r²SCAN+rVV10 run on monoclinic Bi2CaO4 in C2/m finished: mean Bader basin volume (Ca) = 11.8 Å³, mean Bader basin volume (Bi) = 22.5 Å³, mean Bader basin volume (O) = 15.3 Å³